Simulation summary

compound  symmetry  system  functional  Seebeck coefficient S at T = 900 K and doping concentration 1e+18 cm⁻³ [μV/K]  Seebeck coefficient S at T = 900 K and doping concentration 1e+19 cm⁻³ [μV/K]  Seebeck coefficient S at T = 900 K and doping concentration 1e+20 cm⁻³ [μV/K]  Seebeck coefficient S at T = 900 K and doping concentration 1e+21 cm⁻³ [μV/K]
Ag2 S3 Te1  Cc, #9  holes  HSE06+SOC  774  575  378  192
As4 Be1 Si2 Zn1  I-4, #82  holes  r²SCAN+SOC  654  458  269  119
Bi2Sb2S3  R-3m  electrons  HSE06+SOC  -40  -73  -195  -93
La2Zr2O5Se2  I4/mmm  electrons  HSE06+SOC  -638  -440  -251  -90